Calculated properties

harmonic phonons (r²SCAN+U, with PBEsol+U's Born charges) run on Li3MoO4 (Pc) finished: ratio of upper to lower edge of the lowest phonon band gap (r2SCAN+U, 1 if no gap) = 1.08, vibrational zero-point energy at the r2SCAN+U level = 69.8 meV/atom, lattice vibrational entropy at 298 K from r²SCAN+U harmonic phonons = 133.6 J/(mol K), CV at 298 K (harmonic, r²SCAN+U) = 150.4 J/(mol K)
harmonic phonons (r²SCAN+U, with PBEsol+U's Born charges) run on FeO (C2/c) finished: ratio of upper to lower edge of the lowest phonon band gap (r2SCAN+U, 1 if no gap) = 1, vibrational zero-point energy at the r2SCAN+U level = 53.3 meV/atom, lattice vibrational entropy at 298 K from r²SCAN+U harmonic phonons = 43.6 J/(mol K), CV at 298 K (harmonic, r²SCAN+U) = 41.8 J/(mol K) [experiment: FeO (Fm-3m): standard entropy 61 J/(mol K) (298 K), heat capacity 48.12 J/(mol K) (298 K)]
harmonic phonons (r²SCAN+U, with PBEsol+U's Born charges) run on inverse trirutile Cr2WO6 (P42/mnm) finished: ratio of upper to lower edge of the lowest phonon band gap (r2SCAN+U, 1 if no gap) = 1.07, vibrational zero-point energy at the r2SCAN+U level = 77.3 meV/atom, lattice vibrational entropy at 298 K from r²SCAN+U harmonic phonons = 136.8 J/(mol K), CV at 298 K (harmonic, r²SCAN+U) = 160.2 J/(mol K)
harmonic phonons (r²SCAN+U, with PBEsol+U's Born charges) run on Li9Cr2F15 (Cm) finished: ratio of upper to lower edge of the lowest phonon band gap (r2SCAN+U, 1 if no gap) = 1, vibrational zero-point energy at the r2SCAN+U level = 61.6 meV/atom, lattice vibrational entropy at 298 K from r²SCAN+U harmonic phonons = 484 J/(mol K), CV at 298 K (harmonic, r²SCAN+U) = 517 J/(mol K)